First-principles data

DFT (r2SCAN) gives monoclinic Fr4 S5 Sn2 in Cm a conventional cell volume (22 atoms) of 906.2 Å³.
DFT-LDA gives GaInAsSb in P3m1 a conventional cell volume of 333.3 Å³ and a number of formula units Z of 3.
DFT (r2SCAN) gives orthorhombic Ag2 Ca1 Zn1 in Cmcm a conventional cell volume (16 atoms) of 343.4 Å³.
HSE06+D3(BJ) predicts that triclinic Br4 Mo1 O1 in P1 has a conventional cell volume of 152.2 Å³, a number of atoms in the cell of 6 and a volume per atom of 25.36 Å³.
DFT (r2SCAN) predicts that orthorhombic Sb1 Zr1 in Cmcm has a conventional cell volume (24 atoms) of 570.7 Å³.
DFT (r2SCAN) predicts that tetragonal As1 Ir1 O1 Y1 in P4/nmm has a conventional cell volume of 130.7 Å³ and a number of formula units Z of 2.
hybrid DFT (HSE06) gives CsRb4GeAs3 in Pnma a conventional cell volume of 1384 Å³ and a number of formula units Z of 4.
PET-MAD-S 1.6 (machine-learned potential) predicts that orthorhombic ordered Sc<sub>0.6</sub>Al<sub>0.2</sub>Ga<sub>0.2</sub>N in Imm2 has a conventional cell volume (20 atoms) of 208.4 Å³.
DFT (r2SCAN) gives TiNb5W2Co4 in I4/mmm a conventional cell volume of 367.5 Å³ and a number of atoms in the cell of 24.
DFT (r2SCAN) predicts that monoclinic Ag3 In2 Ni1 in Pm has a conventional cell volume of 105.1 Å³ and a number of formula units Z of 1.
vdW-DF predicts that SrAl2O4 in P21/m has a conventional cell volume of 165.3 Å³ and a number of atoms in the cell of 14.
MS0 gives tetragonal Ba2 Ir1 N1 Zn1 in P4/mmm a conventional cell volume of 126.2 Å³, a number of formula units Z of 1 and a volume per atom of 25.24 Å³.
DFT (r2SCAN) predicts that triclinic Lu2 O12 Sc2 Zr3 in P1 has a conventional cell volume of 231.4 Å³ and a number of formula units Z of 1.
SevenNet-0 (machine-learned potential) gives orthorhombic Co1 Ir1 Sr1 in Imma a conventional cell volume (Z = 4) of 219.1 Å³ and a volume per atom of 18.26 Å³.
SevenNet-l3i5 (machine-learned potential) gives orthorhombic Mo1 Nb6 W1 in Cmmm a conventional cell volume of 284.7 Å³, a number of formula units Z of 2 and a volume per atom of 17.79 Å³.
PET-OMat-S (machine-learned potential) gives tetragonal Ir1 Ni1 Pt1 Ta1 in I-4m2 a conventional cell volume (8 atoms) of 116.9 Å³.